DFT results

monoclinic Al2Ge2O7 [C2/c]
functional: rigid-ion Morse (force field)
cell volume: 500.0 Å³
number of formula units Z: 4

tetragonal CuIrNb2Ti2 [P4/mmm]
functional: r²SCAN+SOC
cell volume: 94.96 Å³
number of atoms in the cell: 6

monoclinic Hf2N3Ta [Cm]
functional: r²SCAN
cell volume (12 atoms): 138.0 Å³

cubic C3Sc4 [I-43d]
functional: GGA-PBEsol
cell volume: 362.7 Å³
number of formula units Z: 4